With r2SCAN meta-GGA, we obtain for CsMn(CN)3 (#225) (temp. 600 K) an isochoric heat capacity of 2.20 MJ/(m³ K).
With r2SCAN meta-GGA, we obtain for HgCd2O3 (#166) (temp. 300 K) an isochoric heat capacity of 2.37 MJ/(m³ K) and a cubic forces at classical thermal displacements percent of harmonic of 20.